Simulation summary

r²SCAN+rVV10 gives AgNbSe3 (Cmcm) a conventional cell volume (20 atoms) of 421.0 Å³.
rev-vdW-DF2 predicts that rhombohedral Ni3S2 has a unit cell volume (hexagonal axes) of 198.6 Å³ and a number of atoms in the cell of 15.